Calculated properties

Ag$_3$LiO$_2$ in Ibam by r2SCAN meta-GGA => cell volume 335.3 Å³, number of atoms in the cell 24
cadmium oxyorthosilicate (Cd$_3$SiO$_5$) in P4/nmm by r2SCAN meta-GGA => unit cell volume 232.9 Å³, number of formula units Z 2
Al$_{24}$Pt$_9$Er$_4$ in P$\bar{1}$ by r2SCAN meta-GGA => cell volume 621.2 Å³, number of atoms in the cell 37
Ge$_4$SiC$_3$ in P3m1 by MACE-MPA-0 (machine-learned potential) => volume of the unit cell (Z = 1) 120.8 Å³, volume per atom 15.10 Å³